According to r2SCAN, Mg2CrAu (P4/mmm) has a unit cell volume of 213.1 Å³ and a number of formula units Z of 3.

According to PBEsol, Ba6SnSiO2 (P4/mmm) has a unit cell volume (10 atoms) of 304.3 Å³.

At the r2SCAN level, monoclinic V₃CrIr₆ (No. 11) shows a unit cell volume of 274.2 Å³ and a number of formula units Z of 2.

At the r2SCAN level, orthorhombic La₃Ag₂Zn₂ (No. 71) shows a unit cell volume (14 atoms) of 362.5 Å³.